Within r2SCAN+rVV10, K2TcI4Cl2 (C2/m) is found to have a total magnetic moment of 0.00 μB/formula unit.